First-principles data

Bi2Cs3Br9 (#164) / PBEsol / ΔEf: -1.25 eV per atom
Sn5Ge4Si3 (#156) / OFR2 (remark: doubtful: it includes the strain energy of another functional's geometry) / ΔEf: 0.13 eV per atom